Calculated properties

We ran DFT-PBEsol on Y₅AgIn₄ [P4/mmm] (remark: without LO-TO splitting) and found that its highest phonon wavenumber at q = 0 (without LO–TO splitting) is 147 cm-1.
When CsTlAg2Cl4 [I222] is calculated with r²SCAN+rVV10, the formation energy from the elements is -1.18 eV atom⁻¹.
We ran DFT-r2SCAN on SrTiNiP2 [I-4m2] and found that its computed bandgap energy is 0.00 eV.
We ran DFT-r2SCAN on La2RhIrGe4 [Amm2] and found that its elastic modulus c11 is 173 GPa, its elastic modulus c12 is 67.3 GPa, its elastic modulus c13 is 95.4 GPa, its elastic modulus c22 is 162 GPa, its elastic modulus c23 is 73.8 GPa and its elastic modulus c33 is 192 GPa.
We ran DFT (LDA) on Fe₂Al₃ [P-3m1] (remark: not the ground state) and found that its computed bandgap energy is 0.00 eV.
When NiPdTe₃ [Pm] is calculated with DFT-r2SCAN, the nickel 3d density of states at the Fermi energy per eV per nickel atom is 0.50, the palladium 4d density of states at the Fermi energy per eV per palladium atom is 0.33, the tellurium 5s density of states at the Fermi energy per eV per tellurium atom is 0.032 and the tellurium 5p density of states at the Fermi energy per eV per tellurium atom is 0.45.
We ran DFT-r2SCAN on a-In₀.₈₅Sn₀.₁Ga₀.₀₅O₁.₅₅ (remark: a learned potential made the glass) and found that its static dielectric constant is 15.353.
When CaFeV(P₂O₇)₂ [P1] is calculated with r²SCAN+U, the elastic modulus c44 is 59.4 GPa, the elastic modulus c55 is 56.0 GPa, the elastic modulus c66 is 29.9 GPa, the elastic modulus c14 is -5.7 GPa, the elastic modulus c15 is -3.2 GPa and the elastic modulus c16 is 10.2 GPa.
We ran r²SCAN+rVV10 on Sn5Sb4Te [Immm] and found that its real relative permittivity (n² − k²) at 633 nm is -25 and its optical dielectric constant (imaginary part, 633 nm) is 28.
We ran DFT-r2SCAN on Mn₂VAl [P4/mmm] and found that its manganese 3d density of states at the Fermi energy per eV per manganese atom is 0.16, its vanadium 3d density of states at the Fermi energy per eV per vanadium atom is 0.27 and its aluminum 3p density of states at the Fermi energy per eV per aluminum atom is 0.15.
When the point defect Ag_Sr (8-fold site) in monoclinic Sr₂SiO₄ (substitution level 1/8) is calculated with DFT-r2SCAN, the computed largest eigenvalue gap in the neighborhood of the Fermi level is 3.792 eV and the computed E_LUMO − E_HOMO is 0.711 eV.
We ran DFT-r2SCAN on Y₂CuZn [Fm-3m] and found that its average Bader volume of Y is 17.1 Å³, its average Bader volume of Cu is 25.9 Å³ and its average Bader volume of Zn is 26.8 Å³.